DFT results

TM predicts that rock-salt TaO has a volume of the conventional unit cell of 89.76 Å³, a number of formula units Z of 4 and a volume per atom of 11.22 Å³.